| Compound | Symmetry | Theory | Remark | Density of states within about 0.2 eV of the Fermi energy [states/eV per atom] |
|---|---|---|---|---|
| Ba2AgCu4Sb3 | P-4m2 | DFT (PBEsol) | doubtful | 0.293 |